Task: estimate the r²SCAN result for tetragonal Ba₂CuScO₄ (P4/mmm, tetragonal).
Answer: nearest neighbours (Cu–O) 1.79 Å, nearest neighbours (Sc–O) 2.07 Å and nearest neighbours (Ba–O) 2.77 Å

Task: estimate the r2SCAN+rVV10 result for monoclinic C₇H₈FNO₂S (P2₁/c, monoclinic).
Answer: nearest neighbours (H–N) 1.02 Å, nearest neighbours (C–H) 1.08 Å, nearest neighbours (C–F) 1.35 Å, nearest neighbours (C–C) 1.38 Å and nearest neighbours (O–S) 1.44 Å

Task: estimate the r2SCAN+U result for Hg3VTe2F6 (C2/m).
Answer: nearest neighbours (V–F) 1.85 Å and nearest neighbours (Hg–Te) 2.66 Å

Q: What does r2SCAN+U+rVV10 give for CsRbFe2Cl8 (C2/m)?
A: The nearest neighbours (Fe–Cl) is 2.21 Å, the nearest neighbours (Rb–Cl) is 3.30 Å and the nearest neighbours (Cs–Cl) is 3.47 Å.

Task: estimate the r2SCAN+U result for orthorhombic LiU₃O₈ (Amm2, orthorhombic).
Answer: nearest neighbours (Li–O) 2.05 Å and nearest neighbours (U–O) 2.12 Å

Q: What does r²SCAN give for triclinic NaSc₃(H₂PO₃)₆(HPO₃)₂ (P-1, triclinic)?
A: The nearest neighbours (H–O) is 0.98 Å, the nearest neighbours (H–P) is 1.40 Å, the nearest neighbours (P–O) is 1.50 Å, the nearest neighbours (Sc–O) is 2.06 Å and the nearest neighbours (Na–O) is 2.33 Å.

Task: estimate the r²SCAN result for monoclinic NiAsSe (P2₁/c, monoclinic).
Answer: nearest neighbours (Ni–As) 2.38 Å and nearest neighbours (Ni–Se) 2.41 Å

Q: What does r²SCAN give for Li2BiPuO6 (R-3)?
A: The nearest neighbours (Li–O) is 1.98 Å, the nearest neighbours (Pu–O) is 2.00 Å and the nearest neighbours (Bi–O) is 2.33 Å.

Task: estimate the r2SCAN+U result for monoclinic K₂Ce₂CoO₆ (C2/m, monoclinic).
Answer: nearest neighbours (Co–O) 2.02 Å, nearest neighbours (Ce–O) 2.23 Å and nearest neighbours (K–O) 2.70 Å

Q: What does r2SCAN+rVV10 give for monoclinic Ba₁₂Pt₂Bi₅ (C2/m, monoclinic)?
A: The nearest neighbours (Ba–Pt) is 3.05 Å and the nearest neighbours (Ba–Bi) is 3.49 Å.

Task: estimate the r2SCAN+rVV10 result for In2GeS (I-42d).
Answer: nearest neighbours (In–Ge) 2.59 Å and nearest neighbours (In–S) 2.64 Å

Q: What does r2SCAN+rVV10 give for hexagonal La₃YBi₅ (P6₃/mcm, hexagonal)?
A: The nearest neighbours (Y–Bi) is 3.14 Å, the nearest neighbours (Bi–Bi) is 3.34 Å and the nearest neighbours (La–Bi) is 3.36 Å.

Q: What does r²SCAN give for monoclinic Sr₂Ag₃Sn₂ (C2/m, monoclinic)?
A: The nearest neighbours (Ag–Ag) is 2.80 Å, the nearest neighbours (Ag–Sn) is 2.92 Å and the nearest neighbours (Sr–Ag) is 3.25 Å.

Q: What does r²SCAN give for ZrGaH (Pnma)?
A: The nearest neighbours (Zr–H) is 2.09 Å and the nearest neighbours (Ga–Ga) is 2.45 Å.

Q: What does r2SCAN+rVV10 give for triclinic C₆H₅O₇PSSn₂ (P-1, triclinic)?
A: The nearest neighbours (H–O) is 0.97 Å, the nearest neighbours (H–C) is 1.08 Å, the nearest neighbours (C–C) is 1.39 Å, the nearest neighbours (O–S) is 1.46 Å, the nearest neighbours (P–O) is 1.52 Å and the nearest neighbours (Sn–O) is 2.12 Å.

Q: What does r2SCAN+rVV10 give for orthorhombic TlInSiS₄ (Pnma, orthorhombic)?
A: The nearest neighbours (Si–S) is 2.11 Å, the nearest neighbours (In–S) is 2.41 Å and the nearest neighbours (Tl–S) is 3.09 Å.

Task: estimate the r²SCAN result for monoclinic Pd₂PtCu₆ (C2/m, monoclinic).
Answer: nearest neighbours (Cu–Cu) 2.56 Å, nearest neighbours (Pd–Cu) 2.57 Å and nearest neighbours (Pt–Cu) 2.59 Å

Task: estimate the r²SCAN result for Ca2PtZn3 (P63/mmc).
Answer: nearest neighbours (Zn–Zn) 2.65 Å, nearest neighbours (Pt–Zn) 2.71 Å and nearest neighbours (Ca–Zn) 3.15 Å

Q: What does r²SCAN give for monoclinic Mn₅Co (C2/m, monoclinic)?
A: The nearest neighbours (Mn–Co) is 2.56 Å and the nearest neighbours (Mn–Mn) is 2.60 Å.

Task: estimate the r²SCAN result for CuAu3Al2 (C2/m).
Answer: nearest neighbours (Au–Al) 2.59 Å and nearest neighbours (Cu–Au) 2.60 Å

Q: What does r²SCAN give for Sc3Ru3As2P (P-62m)?
A: The nearest neighbours (Ru–P) is 2.41 Å, the nearest neighbours (Ru–As) is 2.61 Å and the nearest neighbours (Sc–P) is 2.69 Å.

Q: What does r2SCAN+rVV10 give for rhombohedral Sr₂PtAl (R3m, rhombohedral)?
A: The nearest neighbours (Pt–Al) is 2.50 Å, the nearest neighbours (Sr–Al) is 3.31 Å and the nearest neighbours (Sr–Pt) is 3.31 Å.

Task: estimate the r2SCAN+U+rVV10 result for monoclinic Cs₈Ni₃O₈ (C2/m, monoclinic).
Answer: nearest neighbours (Ni–O) 1.69 Å and nearest neighbours (Cs–O) 2.89 Å

Q: What does r²SCAN give for PbInF4 (P-1)?
A: The nearest neighbours (In–F) is 2.07 Å and the nearest neighbours (Pb–F) is 2.34 Å.